Computed values

monoclinic Ga4Al3N5P2 (Cm, #8), neutral Ga vacancy defect (Vac_Ga) (site 2 of 4), simulation box of 28 atoms by r2SCAN+D4 (remark: doubtful: the moment doesn't fit the electron count, so bands are partly filled on this k-mesh) => net spin magnetic moment per cell 2.375 μ_B, highest spin magnetic moment among all atomic sites 0.574 μ_B
monoclinic Sb4O4SeS (Pm, #6) by LDA => E_f -1.08 eV/atom